Simulation summary

Within r2SCAN+rVV10, VTi₂Si₂Ge (Cmmm) is found to have a unit cell volume (Z = 2) of 170.3 Å³.
Within PBEsol, TiPb₂O₄ (I4/mmm) is found to have a volume of the conventional unit cell (Z = 2) of 193.5 Å³.
AlHfAu₂ (Fm3̄m) was studied in r2SCAN, where its cell volume (16 atoms) equals 284.0 Å³.
Within OFR2, α-GeTe is found to have a unit-cell volume (hexagonal axes, Z = 3) of 158.8 Å³.
Within r2SCAN, TlF (Pmmn) (remark: doubtful: it relaxed to a cell whose proportions differ from the given one's by over 8%) is found to have a conventional cell volume (Z = 2) of 92.20 Å³.
Within r2SCAN, ZnRh₆Ir (P4/mmm) is found to have a conventional cell volume (Z = 1) of 110.0 Å³.
BiIn₄Sb₃ (I4mm) was studied in r2SCAN (remark: doubtful: it relaxed to a cell whose proportions differ from the given one's by over 8%), where its cell volume equals 487.5 Å³ and its number of atoms in the cell equals 16.
Within r2SCAN, D024 ZrPd3 (P63/mmc) is found to have a unit cell volume of 256.2 Å³ and a number of atoms in the cell of 16.
Cd4Te2SeS (I-4) was studied in r2SCAN+rVV10, where its volume of the conventional unit cell equals 488.3 Å³ and its number of formula units Z equals 2.
Within r2SCAN+rVV10, BiAgCu (P1) is found to have a unit-cell volume (72 atoms) of 1558 Å³.
Al₂GaP₂N (Imm2) was studied in LDA, where its conventional cell volume equals 197.8 Å³ and its number of atoms in the cell equals 12.
Within r2SCAN+rVV10, SrOHBr (P2₁3) is found to have a volume of the conventional unit cell (16 atoms) of 307.8 Å³.
BAlSb₂ (P3m1) was studied in PET-OMat-S (machine-learned potential), where its unit cell volume equals 96.41 Å³, its number of atoms in the cell equals 4 and its volume per atom equals 24.10 Å³.
Ra₃As₂S₈ (P3̄m1) was studied in r2SCAN+rVV10, where its volume of the unit cell (13 atoms) equals 361.1 Å³.
AlFeMnMo (F4̄3m) was studied in vdW-DF-C09, where its conventional cell volume (Z = 4) equals 196.8 Å³.
BiGaTeO6 (P-31c) was studied in r2SCAN, where its conventional cell volume (Z = 2) equals 231.3 Å³.
Within r2SCAN, ε-Bi₂O₃ (Pccn) is found to have a conventional cell volume (20 atoms) of 363.8 Å³.
Within PBEsol, KLiNb2S6 (R32) is found to have a unit cell volume (hexagonal axes) of 615.3 Å³, a number of formula units Z of 3 and a volume per atom of 20.51 Å³.
Within PBEsol, Nb3Sn2 (P4/mbm) is found to have a unit cell volume of 193.5 Å³, a number of formula units Z of 2 and a volume per atom of 19.35 Å³.
alpha-P₄S₅ was studied in rVV10, where its volume of the conventional unit cell (Z = 2) equals 430.2 Å³.
Zn₃AuCa (I4mm) was studied in r2SCAN, where its unit cell volume equals 192.4 Å³ and its number of atoms in the cell equals 10.
BiGaBa₆O₂ (P4/mmm) was studied in PBE, where its volume of the unit cell equals 327.8 Å³, its number of formula units Z equals 1 and its volume per atom equals 32.78 Å³.
Within r2SCAN, Mg₆Ge₂Si (Immm) is found to have a volume of the unit cell (18 atoms) of 385.4 Å³ and a volume per atom of 21.41 Å³.
Within r2SCAN, Pb₂Nb₃N (I4/mmm) is found to have a unit cell volume (Z = 2) of 248.3 Å³.
Within PBE, hcp Rb (P63/mmc) is found to have a volume of the unit cell of 184.2 Å³, a number of atoms in the cell of 2 and a volume per atom of 92.09 Å³.
GaInSiF₆ (P3m1) was studied in r2SCAN, where its cell volume V equals 138.5 Å³ and its number of formula units Z equals 1.
Within r2SCAN, CsRbCuF6 (C2) is found to have a unit cell volume of 391.5 Å³ and a number of formula units Z of 2.
Within PET-MAD-S 1.6+D3(BJ) (machine-learned potential), trigonal Te (P3₂21) is found to have a conventional cell volume of 104.7 Å³, a number of atoms in the cell of 3 and a volume per atom of 34.92 Å³.
Within rVV10, LaAuZnSb2 (P3m1) is found to have a cell volume (Z = 1) of 143.4 Å³ and a volume per atom of 28.68 Å³.
Within PBEsol, MoTaGe₂Si₂ (Amm2) is found to have a volume of the conventional unit cell (12 atoms) of 175.2 Å³.
Within PBEsol+SOC, α-Mg₃Sb₂ is found to have a cell volume V of 128.8 Å³ and a number of atoms in the cell of 5.
Rb₃N₂Br₉ (P4/mmm) was studied in r2SCAN, where its unit cell volume equals 591.4 Å³ and its number of atoms in the cell equals 14.